DFT results

crystal	case	functional	polar phonon's effective energy [meV]	longitudinal modulus, as AMSET was given it [GPa]
spinel WNa$_2$O$_4$	temperature: 600, carriers: electrons, doping: 19	r²SCAN+U	50	105